Sr2RhPt3Sn4 (P-4m2) by r2SCAN => hyperbolic spectral bandwidth Δ(ħω) 0.00 eV, mean imaginary part of the interband dielectric function from 800 to 2500 nm 37
Co6AlGaSi4 (P6/mmm) by PBEsol (remark: doubtful) => spin polarisation near the Fermi level -19.03 %
monoclinic Lu(SeO3)F (P2_1/m, monoclinic), O_i, at the allowed chemical potentials that minimize its formation energy by r2SCAN with HSE06 band edges => E_form (E_F at midgap) 1.33 eV
triclinic ZnCrP2O7 (P-1, triclinic) by r2SCAN+U => single-crystal elastic constant C45 -6.2 GPa, single-crystal elastic constant C46 8.3 GPa, single-crystal elastic constant C56 -4.9 GPa